Simulation summary

At the vdW-DF3-opt2 level, 1T-ZrSe₂ shows an energy of formation of -1.4 eV/atom.

According to r²SCAN, PuAgAsO [P4/nmm] has a nearest neighbours (Pu–O) of 2.33 Å and a nearest neighbours (Ag–As) of 2.71 Å.

At the r²SCAN level, La4IrGe3 [Pmm2] shows a net spin moment (with spin-orbit coupling) of 0.72 μB per formula unit.

At the r²SCAN level, CaZrTi₂O₇ [P1̄, triclinic] shows a nearest neighbours (Ti–O) of 1.80 Å, a nearest neighbours (Zr–O) of 2.02 Å and a nearest neighbours (Ca–O) of 2.38 Å.

According to optB88-vdW, Hg3PbTe4 [Pm-3m] (remark: doubtful: it includes the strain energy of another functional's geometry) has an energy of formation of -0.1 eV/atom.

According to r²SCAN, NH₄BPO₄F(210) surface [P2₁3, cubic] (terminated by a half layer of F over HB₂O, from the bulk band edges) has a surface electron affinity of 0.9 eV.

According to r2SCAN + SOC, electrons in BiInS₃ [Pnma, orthorhombic] has a highest power factor over relaxation time (300 K) of 3.4 ×10¹⁰ W/(m K² s), a highest power factor over relaxation time (600 K) of 8.2 ×10¹⁰ W/(m K² s) and a highest power factor over relaxation time (900 K) of 13 ×10¹⁰ W/(m K² s).

According to RPBE, CuMnZrS₄(011) surface [Imma, orthorhombic] has an adsorption energy of N by RPBE of 0.94 eV.

According to r2SCAN+rVV10, Rb2CaInBr5 [Cmc21] has an energy above hull of 68 meV/atom, a cohesive energy of 3.32 eV/atom and a density of 3.65 g/cm³.

According to HSE06, a (110) film of Ca₂PdAu (about 10 Å thick, with Sc for the outermost Ca) has a density of states within about 0.2 eV of the Fermi level of 0.613 states/eV per atom.

According to r²SCAN, ZrMnPt₆ [P4/mmm, tetragonal] has a states at the Fermi level of 0.68 per eV per atom.

At the r2SCAN+rVV10 level, RaSn5Br12 [C2/m] shows a mean Bader charge (Ra) of 1.59 e, a mean Bader charge (Sn) of 1.19 e and a mean Bader charge (Br) of -0.63 e.

At the r2SCAN with HSE06 band edges level, a Sn-for-Ge substitution in Ge₅Si₁₁ [P1, triclinic] (site 1a at 0.49 0.43 0.69, in the growth that favours it most) shows a formation energy with Fermi level in mid gap of 0.44 eV.

At the r²SCAN level, Ti₃Rh₁₂Sn [P4/mmm, tetragonal] shows a plasma frequency of 4.40 eV, a rms Fermi velocity of 3.56 ×10⁵ m/s, a resistivity times mean free path of 10.0 ×10⁻¹⁶ Ω m², a lowest plasma frequency of 3.40 eV, a highest plasma frequency of 4.82 eV and a resistivity times mean free path along best axis of 8.49 ×10⁻¹⁶ Ω m².

According to r2SCAN with HSE06 band edges, a C-for-N substitution in P₄ON₆ [Pnnm, orthorhombic] (site 4g at 0.1 0.14 0) (remark: further charges may be stable) has a unpaired electrons (charge 0) of 1 and a unpaired electrons (charge -1) of 0.00.

According to GFN1-xTB (tight binding), TiSi₄C₅ [I4̄, tetragonal] has a lowest optical phonon at the zone centre (negative if imaginary) of 217.0 cm⁻¹.